Simulation summary

r2SCAN with HSE06 band edges run on SrYF₅ in #15, oxygen on the fluorine site, lattice site 4e (0, 0.88, 0.25), growth environment where the defect forms most readily finished: defect formation energy ΔHD,q (q = +3, EF = EV) = -1.72 eV, defect formation energy ΔHD,q (q = +2, EF = EV) = -1.00 eV, defect formation energy ΔHD,q (q = 0, EF = EV) = 1.81 eV, defect formation energy ΔHD,q (q = -1, EF = EV) = 5.80 eV
r2SCAN with HSE06 band edges run on Na₅Pr₄Si₄O₁₆F in #82, hydrogen interstitial, in the growth limit that most favours this defect finished: defect formation energy ΔHD,q (q = +1, EF = EV) = -1.83 eV, defect formation energy ΔHD,q (q = 0, EF = EV) = 3.08 eV, defect formation energy ΔHD,q (q = -1, EF = EV) = 6.35 eV
r2SCAN with HSE06 band edges run on ordered In₁.₅Al₀.₅O₃ in #148, indium-site vacancy, in the growth limit that most favours this defect finished: defect formation energy ΔHD,q (q = +1, EF = EV) = 4.48 eV, defect formation energy ΔHD,q (q = 0, EF = EV) = 5.63 eV, defect formation energy ΔHD,q (q = -2, EF = EV) = 9.02 eV, defect formation energy ΔHD,q (q = -3, EF = EV) = 11.18 eV
r2SCAN with HSE06 band edges run on ordered Mg₀.₇₅Hg₀.₂₅S in #31, nitrogen on the sulfur site, Wyckoff position 4b at (0.24, 0.34, 0.13), most favourable chemical potential limit for the defect (remark: further charges may be stable) finished: defect formation energy ΔHD,q (q = +3, EF = EV) = 2.31 eV, defect formation energy ΔHD,q (q = +2, EF = EV) = 2.54 eV, defect formation energy ΔHD,q (q = +1, EF = EV) = 3.06 eV, defect formation energy ΔHD,q (q = -1, EF = EV) = 5.26 eV
r2SCAN+rVV10 with HSE06 band edges run on AgGaP₂Se₆ in #163, sulfur on the selenium site, in the growth limit that most favours this defect finished: defect formation energy ΔHD,q (q = +1, EF = EV) = -0.04 eV, defect formation energy ΔHD,q (q = 0, EF = EV) = 0.08 eV
r2SCAN with HSE06 band edges run on BaAg₂S₂ in #164, sulfur self-interstitial, in the growth limit that most favours this defect finished: defect formation energy ΔHD,q (q = 0, EF = EV) = 1.35 eV, defect formation energy ΔHD,q (q = -1, EF = EV) = 3.26 eV, defect formation energy ΔHD,q (q = -2, EF = EV) = 4.81 eV
r2SCAN with HSE06 band edges run on ordered W₀.₅Mo₀.₅O₃ in #38, tantalum on the molybdenum site, in the growth limit that most favours this defect finished: defect formation energy ΔHD,q (q = -1, EF = EV) = 2.89 eV
r2SCAN+rVV10 with HSE06 band edges run on Ag₃TaS₄ in #215, nickel on the tantalum site, in the growth limit that most favours this defect (remark: further charges may be stable) finished: defect formation energy ΔHD,q (q = +1, EF = EV) = 2.64 eV, defect formation energy ΔHD,q (q = 0, EF = EV) = 2.80 eV, defect formation energy ΔHD,q (q = -1, EF = EV) = 3.83 eV, defect formation energy ΔHD,q (q = -2, EF = EV) = 5.77 eV, defect formation energy ΔHD,q (q = -3, EF = EV) = 8.52 eV
r2SCAN with HSE06 band edges run on Ca₂Pb in #62, carbon on the lead site, in the growth limit that most favours this defect finished: defect formation energy ΔHD,q (q = 0, EF = EV) = 2.03 eV, defect formation energy ΔHD,q (q = -1, EF = EV) = 2.63 eV, defect formation energy ΔHD,q (q = -2, EF = EV) = 3.59 eV
r2SCAN with HSE06 band edges run on antifluorite Mg2Ge in Fm-3m, interstitial H, in the growth that favours it most finished: defect formation energy ΔHD,q (q = +1, EF = EV) = 1.46 eV, defect formation energy ΔHD,q (q = -1, EF = EV) = 2.12 eV
r2SCAN with HSE06 band edges run on double perovskite Sr₂ScTaO₆ in #14, zirconium on the scandium site, in the growth limit that most favours this defect (remark: further charges may be stable) finished: defect formation energy ΔHD,q (q = +1, EF = EV) = -4.38 eV
r2SCAN with HSE06 band edges run on TaVO₅ in #14, vanadium antisite on the tantalum site, lattice site 4e (0.06, 0.25, 0.36), growth environment where the defect forms most readily finished: defect formation energy ΔHD,q (q = +3, EF = EV) = -2.57 eV, defect formation energy ΔHD,q (q = 0, EF = EV) = 0.58 eV, defect formation energy ΔHD,q (q = -1, EF = EV) = 3.18 eV, defect formation energy ΔHD,q (q = -2, EF = EV) = 6.19 eV